DFT results

* Mo2CrSe4S2 (space group Pc), 300 K: r2SCAN+rVV10 (remark: metallic, and in good metals electrons carry most of the heat; the lattice part leaves out scattering by electrons, so may be too high) lattice thermal conductivity (a) 1.6 W/(m K), lattice thermal conductivity (b) 48 W/(m K), lattice thermal conductivity (c) 45 W/(m K)
* MgAg2P2S6 (space group C2/c), 300 K: r2SCAN+rVV10 lattice thermal conductivity (a) 2.1 W/(m K), lattice thermal conductivity (b) 1.7 W/(m K), lattice thermal conductivity (c) 0.56 W/(m K)
* MnBi2Se4 (space group C2/m), 300 K: r2SCAN+rVV10 lattice thermal conductivity (a) 0.96 W/(m K), lattice thermal conductivity (b) 1.6 W/(m K), lattice thermal conductivity (c) 0.60 W/(m K)
* Ag2BeGeS4 (space group I-4), at 300 K: r²SCAN lattice thermal conductivity (a) 1.2 W/(m K), lattice thermal conductivity (b) 1.2 W/(m K), lattice thermal conductivity (c) 0.94 W/(m K)